HSE run on SrGe2P2 [P4_2mc], S_P center finished: charge-state transition level (0/+) referenced to the VBM = 1.11 eV, charge-state transition level (0/+) under the CBM = 0.01 eV
r²SCAN run on zinc blende gallium arsenide, Si_Ga–Te_As complex finished: charge-state transition level (0/2+) referenced to the VBM = 0.91 eV
r2SCAN with HSE06 band edges run on lanthanum disilicate [C2/m], O_i center finished: charge-state transition level (2-/-) referenced to the VBM = 2.96 eV, charge-state transition level (2-/-) under the CBM = 3.26 eV
HSE run on Na2Li(NH2)3 [P4_2/m], Tb_Na center, site 2a: 0 0 0 (remark: further charges may be stable; 4f levels left out) finished: charge-state transition level (+/2+) referenced to the VBM = 3.88 eV, charge-state transition level (+/2+) under the CBM = 0.11 eV, charge-state transition level (0/+) referenced to the VBM = 3.96 eV, charge-state transition level (0/+) under the CBM = 0.03 eV
PBE0 run on alpha-aluminum oxide, C_Al–Ge_Al complex finished: charge-state transition level (+/2+) referenced to the VBM = 4.80 eV, charge-state transition level (0/+) referenced to the VBM = 5.14 eV
DD-RSH-CAM run on ZnAl2GeN4 [I-42m], Si_Al center finished: charge-state transition level (0/+) referenced to the VBM = 4.83 eV, charge-state transition level (0/+) under the CBM = 0.05 eV
r2SCAN with HSE06 band edges run on CBTS [P3_121], K_Ba center finished: charge-state transition level (-/0) referenced to the VBM = 0.07 eV, charge-state transition level (-/0) under the CBM = 1.53 eV
DD-RSH-CAM run on Ba2Sn3O8 [C2/m], interstitial Sn finished: charge-state transition level (0/+) referenced to the VBM = 5.14 eV, charge-state transition level (0/+) under the CBM = 0.38 eV
HSE run on Mg6Se5S [C2/m], V_Se center, at (x, y, z) = (0, 0.33, 0), Wyckoff 4g (remark: further charges may be stable) finished: charge-state transition level (+/2+) referenced to the VBM = 2.10 eV, charge-state transition level (+/2+) under the CBM = 0.68 eV, charge-state transition level (0/+) referenced to the VBM = 2.20 eV, charge-state transition level (0/+) under the CBM = 0.57 eV
r2SCAN with HSE06 band edges run on sodium metaphosphate [P-1], Cl_O center, on the 2i (0.13, 0.73, 0.51) site finished: charge-state transition level (-/+) referenced to the VBM = 4.40 eV, charge-state transition level (-/+) under the CBM = 2.80 eV
r²SCAN run on diamond cubic Si [Fd-3m], Al on Si's site next to interstitial Fe (remark: at or just beyond a band edge in HSE06) finished: charge-state transition level (-/0) referenced to the VBM = 0.63 eV
HSE run on LiTlS [P4/nmm], Li_i center finished: charge-state transition level (0/+) referenced to the VBM = 1.51 eV, charge-state transition level (0/+) under the CBM = 0.00 eV
r2SCAN with HSE06 band edges run on PtSnSe [Pca21], I on Se's site (remark: further charges may be stable) finished: charge-state transition level (0/+) referenced to the VBM = 0.64 eV, charge-state transition level (0/+) under the CBM = 0.00 eV
r²SCAN run on non-crystalline La18.18Hf18.18O63.64, Ti_Hf center, site-averaged (remark: the same calculation in HSE06 failed its lab check; a learned potential made the glass) finished: charge-state transition level (0/+) referenced to the VBM = 0.08 eV, charge-state transition level (-/0) referenced to the VBM = 3.43 eV, charge-state transition level (2-/-) referenced to the VBM = 4.17 eV
r2SCAN+rVV10 with HSE06 band edges run on Cu2CdGeTe3S [Cm], In_Cd center finished: charge-state transition level (0/+) referenced to the VBM = 0.74 eV, charge-state transition level (0/+) under the CBM = 0.02 eV
r2SCAN+rVV10 with HSE06 band edges run on In7AlP8 [F-43m], P on In's site, site 4a at 0 0 0 (remark: further charges may be stable) finished: charge-state transition level (+/2+) referenced to the VBM = 0.98 eV, charge-state transition level (+/2+) under the CBM = 0.72 eV, charge-state transition level (0/+) referenced to the VBM = 1.23 eV, charge-state transition level (0/+) under the CBM = 0.47 eV
r2SCAN with HSE06 band edges run on zirconium(IV) nitride [Pnma], H_i center finished: charge-state transition level (-/+) referenced to the VBM = 1.78 eV, charge-state transition level (-/+) under the CBM = 0.20 eV
HSE run on ordered CaSe0.2S0.8 [C2/m], Se_i center finished: charge-state transition level (+/2+) referenced to the VBM = 0.38 eV, charge-state transition level (+/2+) under the CBM = 2.85 eV, charge-state transition level (0/+) referenced to the VBM = 0.39 eV, charge-state transition level (0/+) under the CBM = 2.85 eV
DD-RSH-CAM run on Ag2GeTeS2 [Imm2], V_Ag center finished: charge-state transition level (-/0) referenced to the VBM = 0.03 eV, charge-state transition level (-/0) under the CBM = 1.23 eV
r2SCAN with HSE06 band edges run on Ba4Hf3O10 [I4/mmm], N on O's site, site 4c at 0 0.5 0 finished: charge-state transition level (0/+) referenced to the VBM = 1.49 eV, charge-state transition level (0/+) under the CBM = 3.70 eV, charge-state transition level (-/0) referenced to the VBM = 2.07 eV, charge-state transition level (-/0) under the CBM = 3.12 eV
DD-RSH-CAM run on ordered Ga0.25Al1.75O3 [R-3], V_O center, Wyckoff site 18f, x = 0.0, y = 0.16, z = 0.25 (remark: further charges may be stable) finished: charge-state transition level (+/2+) referenced to the VBM = 4.78 eV, charge-state transition level (+/2+) under the CBM = 4.60 eV, charge-state transition level (0/+) referenced to the VBM = 5.33 eV, charge-state transition level (0/+) under the CBM = 4.05 eV, charge-state transition level (2-/0) referenced to the VBM = 8.60 eV, charge-state transition level (2-/0) under the CBM = 0.79 eV
PBE0 run on HfZrO4 [Pc], Si on Hf's site next to interstitial H, an ordered alloy finished: charge-state transition level (-/+) referenced to the VBM = 4.00 eV
r2SCAN with HSE06 band edges run on BaSi2O5 [C2/c], As on Si's site, site 8f at 0.07 0.11 0.77 (remark: further charges may be stable) finished: charge-state transition level (-/+) referenced to the VBM = 3.58 eV, charge-state transition level (-/+) under the CBM = 3.00 eV, charge-state transition level (3-/-) referenced to the VBM = 6.21 eV
r2SCAN with HSE06 band edges run on chalcopyrite AgInS2 [I-42d], Ag vacancy finished: charge-state transition level (-/0) referenced to the VBM = 0.08 eV, charge-state transition level (-/0) under the CBM = 1.39 eV
HSE run on Y2ZnSe4 [Fd-3m], Zr on Y's site finished: charge-state transition level (0/+) referenced to the VBM = 1.04 eV, charge-state transition level (0/+) under the CBM = 0.01 eV
r2SCAN+rVV10 with HSE06 band edges run on Ca3SnTe4 [P4/mmm], Te vacancy, site 1d at 0.5 0.5 0.5 finished: charge-state transition level (-/0) referenced to the VBM = 0.79 eV, charge-state transition level (-/0) under the CBM = 0.18 eV, charge-state transition level (2-/-) referenced to the VBM = 0.90 eV, charge-state transition level (2-/-) under the CBM = 0.07 eV
HSE run on ordered Mg0.25Cd0.75Se [P-43m], Nd_Cd center (remark: 4f levels left out) finished: charge-state transition level (0/+) referenced to the VBM = 2.01 eV, charge-state transition level (0/+) under the CBM = 0.03 eV
r²SCAN run on IGZO [P2/m], Sn_Ga–F_i complex, compositionally ordered alloy finished: charge-state transition level (0/+) referenced to the VBM = -0.18 eV
r2SCAN+rVV10 with HSE06 band edges run on α-tin monoselenide [Pnma], In_Sn center (remark: further charges may be stable) finished: charge-state transition level (-/0) referenced to the VBM = 0.18 eV, charge-state transition level (-/0) under the CBM = 0.86 eV
HSE run on bismuth dioxide [C2/c], V_O center, Wyckoff site 8f, x = 0.09, y = 0.08, z = 0.98 (remark: further charges may be stable) finished: charge-state transition level (0/2+) referenced to the VBM = 1.38 eV, charge-state transition level (0/2+) under the CBM = 0.97 eV, charge-state transition level (2-/0) referenced to the VBM = 2.07 eV, charge-state transition level (2-/0) under the CBM = 0.28 eV
HSE run on indium nitride [F-43m], In_N center (remark: further charges may be stable) finished: charge-state transition level (3+/4+) referenced to the VBM = 0.38 eV, charge-state transition level (3+/4+) under the CBM = 0.09 eV, charge-state transition level (2+/3+) referenced to the VBM = 0.42 eV, charge-state transition level (2+/3+) under the CBM = 0.05 eV, charge-state transition level (+/2+) referenced to the VBM = 0.45 eV, charge-state transition level (+/2+) under the CBM = 0.02 eV
r2SCAN with HSE06 band edges run on SrY2O4 [Pnma], Mg on Y's site, site 4c at 0.08 0.25 0.39 finished: charge-state transition level (-/0) referenced to the VBM = 1.09 eV, charge-state transition level (-/0) under the CBM = 4.21 eV